Simulation summary

Formula & Symmetry & Case & Functional & Result \\
\hline
InBi$_{2}$Se$_{4}$ & R$\bar{3}$m, no. 166 & 2D sheet, number of layers: 2 & HSE06+D3(BJ) & density of states within about 0.2 eV of the Fermi level 0.619 states/eV per atom \\
Co$_{4}$Cu$_{5}$Ni & P2/m, no. 10 & under uniaxial strain of -0.8% in the [100] direction & PBEsol & density of states within about 0.2 eV of the Fermi level 1.119 states/eV per atom; spin polarisation near the Fermi level -66.34 %; largest spin moment on one atom 1.637 μB; energy relative to the unstrained cell 0.483 meV/atom; uniaxial stress, positive in tension -1.603 GPa \\
LaZrPt2Ge2 & P-3m1 & on the lattice of LaZrNi2Ge2 & HSE06 & density of states within about 0.2 eV of the Fermi level 0.304 states/eV per atom \\
RhPtGe2 & Pmn21 & (010) surface, 11.1 Å film & r2SCAN+rVV10 & density of states within about 0.2 eV of the Fermi level 0.526 states/eV per atom \\
Ba$_{4}$Mg$_{5}$Y & - & (110)-oriented film, roughly 12 angstroms thick, using the ordered phase's crystallographic axes, outermost barium atoms replaced by strontium & vdW-DF2 & density of states within about 0.2 eV of the Fermi level 1.058 states/eV per atom \\
SrMgNi2Si2 & P-3m1 & on the lattice of SrMgPt2Si2 & r²SCAN & density of states within about 0.2 eV of the Fermi level 0.456 states/eV per atom \\
Co$_{4}$Ga$_{3}$Al & P4/mmm, no. 123 & - & PBEsol+SOC & density of states within about 0.2 eV of the Fermi level 0.656 states/eV per atom \\
Ca$_{2}$ZnY & P4mm, no. 99 & - & mBEEF & density of states within about 0.2 eV of the Fermi level 0.993 states/eV per atom; mean Fermi velocity 2.401 10⁵ m/s \\
SrCuAs & I4$_{1}$md, no. 109 & - & PBEsol & density of states within about 0.2 eV of the Fermi level 0.187 states/eV per atom; shear modulus (Hill average) 40.28 GPa; Young's modulus (Hill average) 100.4 GPa; elastic constant C11 120.2 GPa; elastic constant C12 29.79 GPa; elastic constant C13 36.40 GPa \\
CuSiP2 & I-42d & - & PBEsol & density of states within about 0.2 eV of the Fermi level 0.532 states/eV per atom \\
Ge$_{2}$Sn & I$\bar{4}$m2, no. 119 & - & TPSS & density of states within about 0.2 eV of the Fermi level 0.056 states/eV per atom \\
TaW2S2Se4 & P3m1 & - & r²SCAN & density of states within about 0.2 eV of the Fermi level 0.423 states/eV per atom \\